Computed values

r²SCAN gives Ba4AgIn3 (P4/mmm) a nearest neighbours (Ba–Ag) of 3.61 Å and a nearest neighbours (Ba–In) of 3.67 Å.

r2SCAN+U gives FeInCrF6 (C2) an other spins edge below the valence band top of 0.64 eV and an other spins edge above the conduction band bottom of 0.83 eV.